DFT results

Crystal & Space group & Method & Formation energy per atom [eV/atom] \\
\hline
LaNb₂N₄ & #12 & r2SCAN & -1.27 \\